{"formula": "tetragonal ordered Ga0.25Al0.75N", "sg": "P-4m2", "case": "+1% uniaxial strain parallel to [001]", "xc": "DFT-PBEsol", "remark": "without LO-TO splitting", "highest zone-center phonon frequency [cm-1]": 816}
{"formula": "cubic Ni3Ru5", "sg": "Im-3m", "xc": "WC", "calculated band gap [eV]": 0.00}